[PBE] Ba2Ni3Sb4 (space group C2/c): unit-cell volume = 915.5 Å³, number of atoms in the cell = 36, volume per atom = 25.43 Å³
[r2SCAN] BI2TlZr2 (space group P-3m1, No. 164): unit-cell volume = 155.8 Å³, number of formula units Z = 1, volume per atom = 25.97 Å³
[HSE06] Mo2O8PbSr (space group I-4, No. 82): unit-cell volume = 359.5 Å³, number of formula units Z = 2
[r2SCAN] AuMg3Rh2 (space group P4/mmm, No. 123): unit-cell volume (Z = 1) = 93.18 Å³
[MACE-MPA-0 (machine-learned potential)] GaIn4As2Sb3 (space group I-4m2): unit-cell volume (20 atoms) = 643.9 Å³
[r2SCAN] Al2Ti (space group P21/m, No. 11): unit-cell volume = 95.82 Å³, number of atoms in the cell = 6
[PBEsol] Rh3ScY2 (space group P4/mmm, No. 123): unit-cell volume = 109.6 Å³, number of atoms in the cell = 6
[MS-B86bl] Ge2Mo5Ti (space group P-4m2, No. 115): unit-cell volume = 120.0 Å³, number of formula units Z = 1, volume per atom = 15.00 Å³
[r2SCAN] Nb6VZn (space group I4/mmm, No. 139): unit-cell volume = 274.4 Å³, number of atoms in the cell = 16
[r2SCAN] Cl2MoO2 (space group Pna21, No. 33): unit-cell volume = 440.0 Å³, number of atoms in the cell = 20
[PET-OMat-S (machine-learned potential)] MoN4Nb2Ti (space group P2/m, No. 10): unit-cell volume = 84.58 Å³, number of formula units Z = 1
[HSE06] Mo2NTa (space group C2/m, No. 12): unit-cell volume (Z = 2) = 106.6 Å³, volume per atom = 13.32 Å³
[optB86b-vdW] Tl3TaS4 (space group I-43m): unit-cell volume (16 atoms) = 451.5 Å³
[Stillinger-Weber (force field)] CdZn3SeTe3 (space group P3m1): unit-cell volume (8 atoms) = 224.9 Å³
[r²SCAN+rVV10] Bi4In3LiZn (space group R3m, No. 160): unit-cell volume (hexagonal axes, 27 atoms) = 875.3 Å³
[PBEsol] GeO8Pb2Si (space group I-4, No. 82): unit-cell volume (24 atoms) = 264.0 Å³, volume per atom = 11.00 Å³
[MEAM (force field)] Fe2MnNi (space group C2/m, No. 12): unit-cell volume (Z = 2) = 94.38 Å³
[LDA] hexagonal CdTe: unit-cell volume = 130.4 Å³, number of atoms in the cell = 4, volume per atom = 32.61 Å³
[r2SCAN] As4CuFe3Mn4 (space group Pm, No. 6): unit-cell volume = 176.9 Å³, number of atoms in the cell = 12, volume per atom = 14.74 Å³
[PBE] NiZnSb (space group F-43m): unit-cell volume (12 atoms) = 211.2 Å³
[r2SCAN] LiMn2RuO6 (space group R3): unit-cell volume (hexagonal axes) = 292.5 Å³, number of formula units Z = 3
[HSE06] AuCa2Co3 (space group R-3m, No. 166) (remark: doubtful): unit-cell volume (hexagonal axes, 18 atoms) = 334.0 Å³
[r2SCAN] Cr2CuFe3S8 (space group Imm2, No. 44): unit-cell volume (Z = 2) = 486.4 Å³
[r2SCAN] Sc2Si4Zr3 (space group P21/c, No. 14): unit-cell volume (Z = 2) = 341.1 Å³
[HSE06] HfMnAuRh (space group F-43m): unit-cell volume (16 atoms) = 273.8 Å³
[PBEsol] Zn2SSe (space group P3m1): unit-cell volume = 331.6 Å³, number of formula units Z = 4, volume per atom = 20.72 Å³
[SevenNet-l3i5 (machine-learned potential)] Sc2Hf2O7 (space group Fd-3m): unit-cell volume (88 atoms) = 1071 Å³, volume per atom = 12.17 Å³
[r²SCANh] Sr20Au7AlO32 (space group I-42m): unit-cell volume = 1782 Å³, number of atoms in the cell = 120, volume per atom = 14.85 Å³
[PBEsol] CoGe6Ir3Rh2Sr3 (space group F222, No. 22): unit-cell volume (60 atoms) = 1105 Å³
[PBEsol] Pt3Ti2 (space group Cmcm, No. 63): unit-cell volume (20 atoms) = 305.2 Å³
[r²SCAN+rVV10] CaSb2S4 (space group C2): unit-cell volume (Z = 4) = 708.4 Å³, volume per atom = 25.30 Å³
[MS2] Nb2Si4TiZr (space group Pmm2, No. 25) (remark: doubtful): unit-cell volume = 127.8 Å³, number of atoms in the cell = 8